At the r²SCAN+rVV10 level, Fr2PaCl6 in P-3m1 shows an avg. Bader vol. (Fr) of 41.3 Å3, an avg. Bader vol. (Pa) of 19.4 Å3 and an avg. Bader vol. (Cl) of 32.8 Å3.
At the r²SCAN with HSE06 band edges level, Li on Mg's site in MgSn(BO3)2 in R-3 (remark: further charges may be stable) shows a no. of unpaired e⁻ (charge 0) of 1 and a no. of unpaired e⁻ (charge -1) of 0.00.
At the r²SCAN level, CaY2Ge2 in P4/mbm shows an unscreened free-electron (Drude) plasma energy of 2.03 eV, an energy of the lowest-lying plasmon of 14.10 eV, a solar energy absorption of an opaque layer of 54 %, a T_lum (film thickness 10 nm) of 28 %, a width of the hyperbolic frequency range of 0.00 eV and an average interband ε₂ between 800 and 2500 nm of 16.
According to r²SCAN+U, Cs2TlMoF6 in Fm-3m has a number of 4d electrons per molybdenum atom in filled states of 3.9, a VBM-referenced center of mass of the occupied Mo 4d partial DOS of -2.33 eV, a number of 2p electrons per fluorine atom in filled states of 5.7 and a VBM-referenced center of mass of the occupied F 2p partial DOS of -4.09 eV.